Computed values

| compound | space group | case | method | mean electron mass [m_e] | experiment |
|---|---|---|---|---|---|
| GaAlP2 | R3m | - | DFT (PBEsol) | 0.33 | - |
| rhombohedral B2PSb | R3m | uniaxially strained by +1.5% along [0001] | r2SCAN+D4 | 0.30 | - |
| orthorhombic sodium copper arsenide Na2CuAs | Cmcm | - | r2SCAN+rVV10 | 0.30 | - |
| BiSb3Se4Te2 | Pm | - | TPSS | 0.12 | - |
| tetragonal potassium lanthanum titanium oxide KLaTiO4 | P4/nmm | under biaxial strain of -1.6% in the (001) plane | r2SCAN meta-GGA | 0.88 | - |
| antifluorite Na2S | Fm-3m | at 4 GPa | LDA (VWN) | 0.28 | - |
| wurtzite CdSe | P6_3mc | at 1 GPa | GLLB-SC | 0.10 | CdSe (wurtzite, P63mc) at ambient pressure: electron mass = 0.13 m_e (300 K) |
| K2MnSbCl | P4/nmm | - | r2SCAN+rVV10 | 0.63 | - |